DFT results

| compound | symmetry | theory | remark | B/G ratio | longitudinal sound velocity [km/s] | S-wave velocity VS [km/s] | mean acoustic wave velocity [km/s] | Debye temp. [K] | κ_min [W/(m·K)] |
|---|---|---|---|---|---|---|---|---|---|
| rhombohedral CaLa2BiO6 | R3 | r2SCAN meta-GGA | - | 2.25 | 4.85 | 2.56 | 2.87 | 338 | 0.87 |
| trigonal SrAgAu2Ga2 | P-3m1 | r2SCAN meta-GGA | metallic, and in good metals electrons carry most of the heat | 2.45 | 3.43 | 1.77 | 1.98 | 213 | 0.51 |